Simulation summary

Within r²SCAN, MoW2TiC4 (P6_3/mmc) is found to have a cell volume (16 atoms) of 163.8 Å³.